{"formula": "MoW₂TeS₂Se₃", "case": "2D form", "xc": "DFT-r2SCAN", "remark": "doubtful", "ionization potential (IP) [eV]": 5.6}
{"formula": "In4AlAs2Sb3", "sg": "R3m", "case": "(11-20) surface, 9.0 Å film", "xc": "DFT-r2SCAN", "surface ionization potential (IP) [eV]": 5.0}
{"formula": "trigonal Zn₂CdMgS₄ (112̄0)", "sg": "P3m1", "case": "3.9 Å slab", "xc": "revPBE", "surface ionization potential (IP) [eV]": 6.3}
{"formula": "orthorhombic Al₂InAs₂Sb (100)", "sg": "Imm2", "case": "8.4 Å slab", "xc": "r2SCAN+D3(BJ)", "surface ionization potential (IP) [eV]": 5.2}
{"formula": "GaInSSe", "case": "2D form, bilayer, 0° twist, S at the hollow site", "xc": "DFT (LDA)", "remark": "doubtful", "ionization potential (IP) [eV]": 5.5}
{"formula": "α-quartz-type CO₂ (0001)", "case": "6.1 Å slab", "xc": "DFT-PBEsol", "surface ionization potential (IP) [eV]": 9.2}
{"formula": "AlBN2", "sg": "P3m1", "case": "(11-20) surface, 7.1 Å film", "xc": "WC", "surface ionization potential (IP) [eV]": 5.0}
{"formula": "beta-Ge₃N₄ (0001)", "sg": "P6₃/m", "case": "4.6 Å slab", "xc": "DFT-PBEsol", "surface ionization potential (IP) [eV]": 6.1}